DFT results

Within r2SCAN+rVV10, C<sub>3</sub>H<sub>4</sub>KN<sub>7</sub>O [P2<sub>1</sub>] is found to have a phonon entropy S<sub>ph</sub>(50 K) of 24 J/(mol K), a phonon entropy S<sub>ph</sub>(100 K) of 72 J/(mol K), a phonon entropy S<sub>ph</sub>(200 K) of 150 J/(mol K), a phonon entropy S<sub>ph</sub>(298 K) of 211 J/(mol K), a phonon entropy S<sub>ph</sub>(600 K) of 368 J/(mol K) and a phonon entropy S<sub>ph</sub>(1000 K) of 523 J/(mol K). Within r2SCAN, Sc<sub>2</sub>V<sub>4</sub>Ga<sub>3</sub>C<sub>3</sub> [C2/c] is found to have a formation energy relative to the convex hull of 0.0 meV atom⁻¹, a cohesive energy (E<sub>coh</sub>) of 5.53 eV/atom, a density of states at the Fermi level of 0.55 per eV per atom, a Sommerfeld parameter γ from the bare DOS at E<sub>F</sub> of 15.4 mJ/(mol K²) and a mass density of 5.74 g/cm3. Rh<sub>2</sub>HfSn [Fm-3m] was studied in r2SCAN, where its formation energy relative to the convex hull equals 39 meV atom⁻¹, its cohesive energy (E<sub>coh</sub>) equals 5.93 eV/atom, its density of states at the Fermi level equals 0.75 per eV per atom, its Sommerfeld parameter γ from the bare DOS at E<sub>F</sub> equals 7.04 mJ/(mol K²), its mass density equals 12.43 g/cm3 and its ΔE<sub>f</sub> with SOC equals -0.801 eV/atom. Within r2SCAN, Ba3Zn8Ga3 [C2/m] is found to have a formation energy relative to the convex hull of 91 meV atom⁻¹, a cohesive energy (E<sub>coh</sub>) of 2.15 eV/atom, a density of states at the Fermi level of 0.39 per eV per atom, a Sommerfeld parameter γ from the bare DOS at E<sub>F</sub> of 12.9 mJ/(mol K²) and a mass density of 6.02 g/cm3. Within PBEsol, Pb2MgS2Se [I4/mmm] is found to have a lowest optical-branch frequency at the BZ center (negative for an imaginary mode) of 36.50 cm-1, an average linear CTE at 300 K of 18.29 10⁻⁶/K, a linear thermal expansion coefficient perpendicular to the c axis at 300 K of 21.00 10⁻⁶/K, a linear thermal expansion coefficient parallel to the c axis at 300 K of 12.87 10⁻⁶/K, a Grüneisen γ(300 K) of 1.878 and a C<sub>P</sub>(T = 300 K) of 148.14 J/(mol K). Cr<sub>4</sub>N [Cmmm] (at 5 gigapascals) was studied in PBEsol+DMFT, where its γ<sub>el</sub> equals 19.645 mJ/(mol K²). ScZrFeCu [F-43m] was studied in r2SCAN, where its formation energy relative to the convex hull equals 143 meV atom⁻¹, its cohesive energy (E<sub>coh</sub>) equals 4.64 eV/atom, its density of states at the Fermi level equals 0.88 per eV per atom, its Sommerfeld parameter γ from the bare DOS at E<sub>F</sub> equals 8.28 mJ/(mol K²) and its mass density equals 6.39 g/cm3. Within PBEsol+DMFT, CrB4 [Pnnm] is found to have a γ<sub>el</sub> of 1.225 mJ/(mol K²). Within r2SCAN, GdIr₂LaO₂P₂ [P4mm, tetragonal] is found to have a formation energy relative to the convex hull of 3 meV atom⁻¹, a cohesive energy (E<sub>coh</sub>) of 6.48 eV/atom, a density of states at the Fermi level of 0.24 per eV per atom, a Sommerfeld parameter γ from the bare DOS at E<sub>F</sub> of 4.56 mJ/(mol K²), a mass density of 9.66 g/cm3 and a ΔE<sub>f</sub> with SOC of -2.139 eV/atom. Within r2SCAN, Pt<sub>3</sub>Ga with 4/8 of the Ga sublattice occupied by Sb is found to have a (V<sub>compound</sub> − V<sub>elements</sub>)/V<sub>elements</sub> of -11.14 %, a formation energy relative to the pure elements of -0.3451 eV/atom and an energy relative to the lowest-energy decomposition products of 0.0133 eV/atom. ZrTiAg [Cm] was studied in PBEsol+DMFT, where its γ<sub>el</sub> equals 4.251 mJ/(mol K²). TmScRh2Te2 [P21/m] was studied in r2SCAN+rVV10, harmonic, at constant volume, where its lattice specific heat at 298 K in the harmonic approximation (r2SCAN) equals 144.0 J/(mol K).